Calculated properties

HfGa$_3$ (Pm$\bar{3}$m) was studied in r2SCAN meta-GGA, where its free-carrier plasma frequency equals 8.09 eV, its v$_F$,rms equals 10.9 ×10⁵ m/s and its figure of merit ρ$_{0λ}$ equals 8.77 ×10⁻¹⁶ Ω m².

MnZr$_5$N$_6$ (C2/m) was studied in r2SCAN meta-GGA, where its rigidity modulus equals 151 GPa, its Young's modulus (Y) equals 375 GPa, its Poisson ratio equals 0.25, its volumetric mass density equals 6.93 g/cm³, its bulk modulus equals 246 GPa and its universal anisotropy index (5G_V/G$_R$ + K$_V$/K$_R$ − 6) equals 0.08.

Within r²SCAN+rVV10 shifted to the HSE06 gap, PbMgBr$_4$ (P2/m) is found to have an E$_{onset}$ (direct absorption, α = 1/μm) of 4.40 eV, a calculated absorption threshold measured from the band-gap energy of 0.65 eV, an E$_{onset}$ (direct absorption, α = 10/μm) of 4.55 eV, an optical absorption coefficient for vertical transitions at a wavelength of 589 nm of 0.00 per μm and a η$_{max}$ of an ideal 0.5 μm thick solar cell (direct transitions only) of 0.0 %.

KFeSiO4 (P63) was studied in r²SCAN+U, where its magnetization M equals 0.00 μ_B/atom.

La2MgIn (P4/mmm) was studied in r2SCAN meta-GGA, where its absorptive part of the interband relative permittivity at 3 eV equals 9.9 and its absorptive part of the interband relative permittivity at 5 eV equals 5.1.

Within r²SCAN+U, CoPtIrO$_6$ (P$\bar{3}$1c) is found to have an average Bader charge of Co of 1.51 e, an average Bader charge of Pt of 1.71 e, an average Bader charge of Ir of 2.17 e and an average Bader charge of O of -0.90 e.

A thin film exposing the (11$\bar{2}$0) face of BaSrCu$_2$Si$_2$ (about 8 Å thick, with cesium in place of the outermost barium) was studied in HSE06 hybrid DFT, where its calculated bandgap energy equals 0.00 eV.

Within r2SCAN meta-GGA, Y$_5$Pd$_2$Ga (I4/mcm) is found to have an E$_{form}$ of -0.64 eV per atom.

Within r2SCAN meta-GGA, KC$_4$N$_3$ (P$\bar{1}$) is found to have a B/G of 2.32, a longitudinal wave speed c$_L$ of 3.42 km/s, a transverse sound velocity of 1.79 km/s, a mean sound velocity v$_m$ of 2.00 km/s, a Debye temperature of 228 K and a κ$_{ph}$,min of 0.57 W/m·K.

Ti2Pt2AlSb (I-42d) (at 600 K) was studied in r2SCAN meta-GGA, where its lattice thermal conductivity κ$_L$ equals 7.3 W/m·K, its monoisotopic lattice thermal conductivity equals 7.3 W/m·K, its lattice thermal conductivity of a polycrystal with 100 nm grains equals 4.1 W/m·K, its lattice contribution to the thermal diffusivity equals 3.4 mm²/s, its constant-volume heat capacity equals 2.15 MJ/(m³ K) and its heat-capacity-weighted mean anharmonic linewidth relative to frequency (%) equals 1.2.

C6H7NO6S2 (P-1) was studied in r²SCAN+rVV10 shifted to the HSE06 gap, where its zero-frequency electronic refractive index equals 1.75, its high-frequency dielectric constant equals 3.05, its real part of the complex refractive index at 589 nm equals 1.78, its Δn(λ → ∞) equals 0.163, its birefringence at 589 nm equals 0.192 and its V$_d$ equals 29.

Within HSE06 hybrid DFT, Sb$_\text{Nb}$ in Na$_2$NbF$_6$ (P4$_2$/mnm) (1 of 4 replaced) is found to have a density of states within about 0.4 eV of the Fermi energy of 0.295 states/eV per atom.